Computed values

Task: estimate the HSE06 hybrid DFT result for NiFe2I6Br2 (P-3, #147).
Answer: theoretical lowest direct bandgap 2.15 eV and theoretical SOC-corrected band gap 1.48 eV

Task: estimate the r2SCAN meta-GGA result for Y12Co5Ga (Immm, #71).
Answer: net magnetization 0.00 Bohr magnetons per atom

Q: What does r2SCAN+rVV10 give for the (312) surface of Ti6PbTe (Pm-3)?
A: The surface energy per unit area is 1.74 J/m².

Q: What does r2SCAN meta-GGA give for Y5Ge4 (Cmce)?
A: The phonon energy at 50% accumulation of the 77 K electrical resistivity is 12 meV.